Computed values

r2SCAN+U predicts that NiCu3O6 (C2/m) has a total spin moment of 0.00 μB/formula unit. r2SCAN gives Cr23C6-type Fe23B6 (Fm-3m) a magnetic moment of 57.20 μB per formula unit. r2SCAN predicts that YCu2O4 (I41/a) has a total spin moment of 0.00 μB per formula unit. r2SCAN predicts that Np2BaCsO7 (P4/mmm) has a net moment of 1.00 μB/formula unit.